r²SCAN predicts that Co8H (Fm-3m) has a density of 8.83 g/cm³, a cohesive energy of 4.42 eV/atom and a states at Fermi level of 0.64 per eV per atom.